Calculated properties

| formula | space group | theory | result |
|---|---|---|---|
| SrCa2Cu2 | P4/mbm | r2SCAN | unit cell volume (10 atoms) 279.7 Å³ |
| TbMo2Fe10 | Immm | PBEsol | unit cell volume (26 atoms) 327.3 Å³ |
| C15 TaCo2 | - | CHGNet 0.3.0 (machine-learned potential) | unit cell volume (Z = 8) 305.2 Å³ |
| LaNi3Ag2 | Cmmm | MACE-MPA-0 (machine-learned potential) | unit cell volume (Z = 2) 208.0 Å³ |
| ordered Cs0.5Na0.5C | Pmmn | rMS-RPBEl | unit cell volume (8 atoms) 205.9 Å³ |
| Ba2Zn | I4/mmm | r2SCAN | unit cell volume (Z = 2) 262.7 Å³ |
| Ni3Co3O8 | R-3m | r²SCAN+U | unit cell volume (hexagonal axes, Z = 3) 408.7 Å³ |
| FeGa3 | P42/mnm | OFR2 | unit cell volume (Z = 4) 246.7 Å³; volume per atom 15.42 Å³ |
| K2OsO4 | I4/mmm | PBE | unit cell volume (Z = 2) 207.1 Å³ |
| CsCdI2Br | Pmmm | PBEsol | unit cell volume 188.4 Å³; number of atoms in the cell 5; volume per atom 37.67 Å³ |
| Rb2Co2O5 | Cmce | r²SCAN+U | unit cell volume (Z = 4) 715.7 Å³; volume per atom 19.88 Å³ |
| Ca4VO6 | R-3c | PBE+U | unit cell volume (hexagonal axes, Z = 6) 847.4 Å³ |
| B3 BeS | - | PET-MAD-S 1.6+D3(BJ) (machine-learned potential) | unit cell volume 113.6 Å³; number of atoms in the cell 8; volume per atom 14.20 Å³ |
| LaCoRhAs2 | P4/nmm | r2SCAN | unit cell volume (10 atoms) 173.3 Å³; volume per atom 17.33 Å³ |
| W2IrPt | Pmm2 | PBEsol | unit cell volume (Z = 1) 59.52 Å³ |
| ordered Hf0.5Ti0.5O2 | C2/m | MACE-MPA-0 (machine-learned potential) | unit cell volume (24 atoms) 315.2 Å³ |